Simulation summary

## Ga3B2As5 (Imm2)
DFT (LDA) results
unit-cell volume (Z = 2): 368.6 Å³

## MgCu4P2 (P4_2/mnm)
DFT (PBEsol) results
unit-cell volume (14 atoms): 186.5 Å³

## BaGe2P2 (I4_1/amd)
DFT (r2SCAN) results
unit-cell volume (Z = 8): 1000 Å³

## Pd2InP (Pmn21)
DFT (r2SCAN) results
unit-cell volume (8 atoms): 135.0 Å³

## Ruddlesden-Popper distrontium titanate (I4/mmm)
DFT (r2SCAN) results
unit-cell volume (14 atoms): 191.3 Å³

## β-Ga2O3 (C2/m)
GFN1-xTB (tight binding) results
unit-cell volume: 223.7 Å³
number of atoms in the cell: 20

## BaSn(PO4)2 (C2/m)
DFT (r2SCAN) results
unit-cell volume: 340.8 Å³
number of formula units Z: 2

## Zr3CoRu2 (P4/mmm)
DFT (r2SCAN) results
unit-cell volume (Z = 1): 102.5 Å³

## Ru4GeSi3 (R3)
DFT (PBEsol) results
unit-cell volume (hexagonal axes): 316.9 Å³
number of atoms in the cell: 24

## Pb3I2Cl4 (P-3m1)
r²SCAN+rVV10 results
unit-cell volume: 300.7 Å³
number of formula units Z: 1

## cubic cadmium(II) telluride
DFT (r2SCAN) results
unit-cell volume: 282.0 Å³
number of formula units Z: 4

## In3P2 (P-3m1)
DFT (PBEsol) results
unit-cell volume: 116.7 Å³
number of atoms in the cell: 5

## LiZn2V3O8 (C2/m)
r²SCAN+rVV10 results
unit-cell volume (Z = 2): 281.7 Å³

## CsPb2LaF8 (P-3m1)
hybrid DFT (HSE06) results
unit-cell volume (Z = 1): 238.9 Å³

## IrSn4 (I41/acd)
DFT (r2SCAN) results
unit-cell volume: 928.0 Å³
number of atoms in the cell: 40

## ScMoC2 (P63/mmc)
r²SCAN+rVV10 results
unit-cell volume: 88.14 Å³
number of atoms in the cell: 8